Computed values

compound  symmetry  case  method  remark  result
fluorite-type HgF$_{2}$  -  p-type conduction  r2SCAN with spin–orbit coupling  The undoped crystal's own electrons and holes change the coefficient by 10 μV/K or more up to 10¹⁸ per cm³ at 900 K, and the second set's often at heavier doping and lower temperature too. Those values hang on the gap, and on giving electrons and holes the same relaxation time. r2SCAN usually makes a gap too narrow. HSE06 gives these bands a gap of 2.48 eV  highest power factor over relaxation time (300 K) 10 ×10¹⁰ W/(m K² s); highest power factor over relaxation time (600 K) 29 ×10¹⁰ W/(m K² s); highest power factor over relaxation time (900 K) 34 ×10¹⁰ W/(m K² s)
Zr$_{3}$Cu$_{4}$Si$_{4}$  Immm, orthorhombic  -  r2SCAN  -  colour CIELAB (L*) 75; colour CIELAB (a*) -1; colour CIELAB (b*) 4; colour CIELAB (C*) 4
SrAg$_{2}$NiF$_{6}$  P2$_{1}$/c, monoclinic  -  r2SCAN+U shifted to the HSE06 gap  -  refractive index at long wavelengths 1.60; electronic permittivity 2.57; refractive index at 589 nm 1.62; birefringence at long wavelengths 0.007; birefringence at 589 nm 0.008; Abbe number 56
La$_{2}$Ta$_{2}$O$_{7}$F$_{2}$  C2/m, monoclinic  -  r2SCAN  -  elastic constant (C11) 178 GPa; elastic constant (C12) 65.4 GPa; elastic constant (C13) 111 GPa; elastic constant (C22) 352 GPa; elastic constant (C23) 85.9 GPa; elastic constant (C33) 244 GPa
Al2AsSb  I-42d  +1.2% biaxial strain in the (001) plane  PET-MAD-S 1.6 (machine-learned potential)  -  energy relative to the unstrained cell 2.005 meV/atom; mean in-plane stress, positive in tension 1.019 GPa
Fe$_{3}$Ni$_{2}$Cu$_{3}$  P4mm, tetragonal  -  r2SCAN  -  volume 11 Å³ per atom
YBiFe6(BO3)8  P2  -  r2SCAN+U  -  sizes of spin moments (with spin-orbit coupling, Fe) 4.03 μB
BeAl$_{2}$GeN$_{4}$  Pc, monoclinic  -  HSE06  -  net moment 0.0 μB per atom
Au3Cu  Pmmn  (001) surface, 9.8 Å film  r2SCAN  doubtful  density of states within about 0.2 eV of the Fermi level 0.308 states/eV per atom
Zr2Co3Ni  R-3m  -  r2SCAN+rVV10  -  energy of formation -0.2 eV per atom
Bi$_{2}$Al$_{4}$O$_{9}$(100) [Pbam] grown on germanium(110) [Fd$\bar{3}$m]  -  -  r2SCAN+rVV10  -  work of separation 1.18 J/m²; shortest distance across 1.83 Å; interface dipole -1.82 eV
Ba$_{4}$AlGe$_{3}$  Pmm2, orthorhombic  -  r2SCAN  -  log moment slope with log volume -0.69; hydrostatic bulk modulus 29.9 GPa
Mg$_{3}$Cu$_{4}$Al$_{7}$  C2/m, monoclinic  -  r2SCAN  -  mean Bader charge (Mg) 1.59 e; mean Bader charge (Cu) -2.57 e; mean Bader charge (Al) 0.79 e
LaZn$_{10}$Al$_{2}$  Fmmm, orthorhombic  -  r2SCAN  -  electrons per atom (filled shells, Al 3p) 3.1; band centre from the Fermi level (filled shells, Al 3p) -4.19 eV
Pr2RhNpO8  P-1  -  r2SCAN  -  energy of formation -2.8 eV per atom
Na$_{2}$PaPuS$_{4}$  P2/m, monoclinic  -  HSE06  -  calculated gap of one spin 3.84 eV
Cd$_{2}$I$_{3}$Cl$_{3}$  C2, monoclinic  +3% equibiaxial strain in (001), other strain components zero  PBEsol  without LO-TO splitting  top optical phonon 261 cm⁻¹
BeAs2  C2/c  S on As's site, site 8f at 0.17 0.06 0.93  HSE06  -  transition level above valence band (+1/0) 0.53 eV; transition level below conduction band (+1/0) 0.49 eV
K$_{3}$Na$_{3}$CdCl$_{8}$  R$\bar{3}$m, rhombohedral  -  r2SCAN+rVV10  -  hole mass (in the ab plane) 4.4 m_e; hole mass (along c) 11 m_e
BeHgMg$_{2}$Te$_{4}$  R3m, rhombohedral  -  MACE-MPA-0 (machine-learned potential)  -  energy of formation -0.5 eV per atom
Co4Ga3Al  R-3m  -  MACE-MPA-0 (machine-learned potential)  -  shear modulus (Hill average) 86.37 GPa; Young's modulus (Hill average) 223.7 GPa; elastic constant C11 316.0 GPa; elastic constant C12 124.5 GPa; elastic constant C13 104.2 GPa; elastic constant C33 338.1 GPa
Cu2ZnGa  Pmmn  -  r2SCAN  -  shear modulus 55.9 GPa; Young's modulus 147 GPa; Poisson ratio 0.31; density 8.51 g/cm³; hydrostatic bulk modulus 129 GPa; universal anisotropy index 0.20
Li$_{6}$NiF$_{8}$  Fm$\bar{3}$m, cubic  -  r2SCAN+U  -  distance to the next valence band of its spin 0.09 eV
Ca$_{4}$In$_{3}$Si  Pmm2, orthorhombic  -  r2SCAN  -  resistivity times mean free path along worst axis 87.3 ×10⁻¹⁶ Ω m²
V$_{2}$Ni$_{9}$Ag  P4/mmm, tetragonal  -  r2SCAN  -  energy of formation -0.1 eV per atom
Ac$_{4}$InTe$_{3}$  Pm$\bar{3}$m, cubic  -  the bands' velocities (r2SCAN, with PBEsol's spin-orbit correction)  -  plasma energy in r2SCAN 2.66 eV
La$_{3}$FeSb  P4mm, tetragonal  -  HSEsol  -  lowest optical phonon at the zone centre (negative if imaginary) 61.12 cm⁻¹
BaHf$_{4}$N$_{6}$  Cmcm, orthorhombic  -  r2SCAN  -  bulk over shear modulus 1.75; longitudinal sound speed 5.71 km/s; transverse sound speed 3.25 km/s; mean sound speed 3.62 km/s; Debye temperature 452 K; minimum lattice thermal conductivity 1.2 W/(m K)
V$_{3}$Cu$_{2}$  I4/mmm, tetragonal  -  r2SCAN  -  volume 13 Å³ per atom
Ru$_{2}$FeSn  Fm$\bar{3}$m, cubic  -  PBEsol+DMFT at 600 K with a fixed double counting  -  magnetic ions' share of the states at the poorer edge of the gap by DMFT, taken as 0 if there is no gap or a wide band sets it 0.00 %; mean lasting moment of the Fe atoms by DMFT 2.83 μB
TaMoGaC  P$\bar{3}$m1, trigonal  -  r2SCAN  -  elastic constant (C11) 322 GPa; elastic constant (C12) 118 GPa; elastic constant (C13) 171 GPa; elastic constant (C33) 310 GPa; elastic constant (C44) 152 GPa; elastic constant (C14) -6.4 GPa
copper aluminum oxide (01$\bar{1}$2)–silver(001) interface  -  -  r2SCAN+rVV10  this method failed a lab check: a work of adhesion's change between two substrates  work of separation 0.90 J/m²; work of adhesion (at most twice the metal's surface energy) 0.90 J/m²; contact angle 108 degrees